Simulation summary

GAM gives Ru2IrCo2 [Cm] (remark: another spin order may be lower) a total magnetic moment of 4.07 μB/formula unit.

vdW-DF-cx gives FeCoC2 [Pmc21] (remark: another spin order may be lower) a magnetic moment of 2.83 μB/formula unit.

DFT (r2SCAN) predicts that Cu2AsPS2 [C222_1] has a total spin moment per formula unit of 0.00 μB.

r²SCAN+D3(BJ) predicts that VSnPtSe6 [Cm] (remark: another spin order may be lower) has a magnetic moment per formula unit of 1.38 μB.